{"formula": "Nd2TeS2", "sg": "P-3m1", "xc": "r2SCAN+rVV10", "one-dimensional rms displacement of Nd atoms at 0 K [Å]": 0.037, "one-dimensional rms displacement of Te atoms at 0 K [Å]": 0.040, "one-dimensional rms displacement of S atoms at 0 K [Å]": 0.051}
{"formula": "RuNa4H6", "sg": "R-3c, No. 167", "xc": "r2SCAN", "one-dimensional rms displacement of Na atoms at 0 K [Å]": 0.074, "one-dimensional rms displacement of Ru atoms at 0 K [Å]": 0.039, "one-dimensional rms displacement of H atoms at 0 K [Å]": 0.144}
{"formula": "Bi2Si3O9", "sg": "P63/m", "xc": "r2SCAN", "one-dimensional rms displacement of Bi atoms at 0 K [Å]": 0.032, "one-dimensional rms displacement of Si atoms at 0 K [Å]": 0.041, "one-dimensional rms displacement of O atoms at 0 K [Å]": 0.060}
{"formula": "MnAsS4", "sg": "C2/m, No. 12", "xc": "r2SCAN+rVV10", "one-dimensional rms displacement of Mn atoms at 0 K [Å]": 0.041, "one-dimensional rms displacement of As atoms at 0 K [Å]": 0.042, "one-dimensional rms displacement of S atoms at 0 K [Å]": 0.050}
{"formula": "ScGdSi", "sg": "I4/mmm, No. 139", "xc": "r2SCAN", "one-dimensional rms displacement of Gd atoms at 0 K [Å]": 0.035, "one-dimensional rms displacement of Sc atoms at 0 K [Å]": 0.049, "one-dimensional rms displacement of Si atoms at 0 K [Å]": 0.052}
{"formula": "Zn2SeO3F2", "sg": "Pnma, No. 62", "xc": "r2SCAN", "one-dimensional rms displacement of Zn atoms at 0 K [Å]": 0.042, "one-dimensional rms displacement of Se atoms at 0 K [Å]": 0.037, "one-dimensional rms displacement of O atoms at 0 K [Å]": 0.059, "one-dimensional rms displacement of F atoms at 0 K [Å]": 0.062}
{"formula": "BiGaO3", "sg": "Pmc21", "xc": "r2SCAN", "one-dimensional rms displacement of Bi atoms at 0 K [Å]": 0.032, "one-dimensional rms displacement of Ga atoms at 0 K [Å]": 0.036, "one-dimensional rms displacement of O atoms at 0 K [Å]": 0.056}
{"formula": "RuN2", "sg": "Pnnm", "xc": "r2SCAN", "one-dimensional rms displacement of Ru atoms at 0 K [Å]": 0.030, "one-dimensional rms displacement of N atoms at 0 K [Å]": 0.049}
{"formula": "AuYGe", "sg": "P63mc, No. 186", "xc": "r2SCAN", "one-dimensional rms displacement of Y atoms at 0 K [Å]": 0.041, "one-dimensional rms displacement of Au atoms at 0 K [Å]": 0.037, "one-dimensional rms displacement of Ge atoms at 0 K [Å]": 0.041}
{"formula": "NiWP2", "sg": "P63/mmc, No. 194", "xc": "r2SCAN", "one-dimensional rms displacement of W atoms at 0 K [Å]": 0.027, "one-dimensional rms displacement of Ni atoms at 0 K [Å]": 0.041, "one-dimensional rms displacement of P atoms at 0 K [Å]": 0.042}
{"formula": "Al2SrGe2O8", "sg": "P-3, No. 147", "xc": "r2SCAN", "one-dimensional rms displacement of Sr atoms at 0 K [Å]": 0.043, "one-dimensional rms displacement of Al atoms at 0 K [Å]": 0.044, "one-dimensional rms displacement of Ge atoms at 0 K [Å]": 0.037, "one-dimensional rms displacement of O atoms at 0 K [Å]": 0.061}
{"formula": "GaScAg2S4", "sg": "I-4, No. 82", "xc": "r2SCAN", "one-dimensional rms displacement of Ag atoms at 0 K [Å]": 0.058, "one-dimensional rms displacement of Sc atoms at 0 K [Å]": 0.051, "one-dimensional rms displacement of Ga atoms at 0 K [Å]": 0.047, "one-dimensional rms displacement of S atoms at 0 K [Å]": 0.056}
{"formula": "potarite (HgPd)", "xc": "r2SCAN", "one-dimensional rms displacement of Pd atoms at 0 K [Å]": 0.041, "one-dimensional rms displacement of Hg atoms at 0 K [Å]": 0.034}
{"formula": "CrLaSrO4", "sg": "I4mm, No. 107", "xc": "r2SCAN+U", "one-dimensional rms displacement of Sr atoms at 0 K [Å]": 0.038, "one-dimensional rms displacement of La atoms at 0 K [Å]": 0.033, "one-dimensional rms displacement of Cr atoms at 0 K [Å]": 0.034, "one-dimensional rms displacement of O atoms at 0 K [Å]": 0.059}
{"formula": "VTmO4", "sg": "I41/amd, No. 141", "xc": "r2SCAN", "one-dimensional rms displacement of Tm atoms at 0 K [Å]": 0.030, "one-dimensional rms displacement of V atoms at 0 K [Å]": 0.036, "one-dimensional rms displacement of O atoms at 0 K [Å]": 0.060}